Compound & Symmetry & System & Theory & Result \\
\hline
Sb$_2$Se$_2$Te & R-3m & - & r²SCAN+D3(BJ) & lowest optical phonon at the zone centre (negative if imaginary) 47.58 cm⁻¹ \\
Ag$_2$SnSeTe$_2$ & Cmc2$_1$ & - & GGA-PBEsol & lowest optical phonon at the zone centre (negative if imaginary) 20.97 cm⁻¹ \\
Ta$_2$WO$_8$ & Cm & - & r²SCAN & lowest optical phonon at the zone centre (negative if imaginary) -185.3 cm⁻¹ \\
PbTi$_2$SnO$_6$ & Amm2 & +1.2% equibiaxial strain in (001) & r²SCAN & lowest optical phonon at the zone centre (negative if imaginary) 59.64 cm⁻¹; mean electronic relative permittivity 5.958; long-wavelength refractive index (mean over directions) 2.441 \\
K$_2$AlGaTe$_4$ & I-42m & - & SevenNet-0 (machine-learned potential) & lowest optical phonon at the zone centre (negative if imaginary) 48.31 cm⁻¹ \\